Computed values

Calculations on Mg₂VNi₃Bi₃ (space group #9) with r2SCAN meta-GGA yield a volume of 19.1 Å³ per atom.